Simulation summary

half-Heusler LuNiSb (F-43m); DFT (r2SCAN) (remark: signs depend on the cell's orientation); piezoelectric stress constant (e$_{14}$) 0.32 C/m²
Ga$_3$SiCN$_3$ (Pm, no. 6); DFT (r2SCAN) (remark: signs depend on the cell's orientation); piezoelectric stress constant (e$_{31}$) -0.05 C/m²; piezoelectric stress constant (e$_{32}$) -0.17 C/m²; piezoelectric stress constant (e$_{33}$) -0.07 C/m²; piezoelectric stress constant (e$_{35}$) -0.26 C/m²
Eu$_4$OBr$_6$ (P6$_3$mc, no. 186); r2SCAN+rVV10 and HSE06 (remark: signs depend on the cell's orientation); piezoelectric stress constant (e$_{15}$) 0.02 C/m²; piezoelectric stress constant (e$_{31}$) 0.05 C/m²; piezoelectric stress constant (e$_{33}$) -0.17 C/m²
Ba$_2$MgBiSb (Cmc2$_1$, no. 36); r2SCAN+rVV10 and r2SCAN (remark: signs depend on the cell's orientation); piezoelectric stress constant (e$_{15}$) -0.05 C/m²; piezoelectric stress constant (e$_{24}$) -0.24 C/m²; piezoelectric stress constant (e$_{31}$) -0.02 C/m²; piezoelectric stress constant (e$_{32}$) -0.34 C/m²; piezoelectric stress constant (e$_{33}$) 0.54 C/m²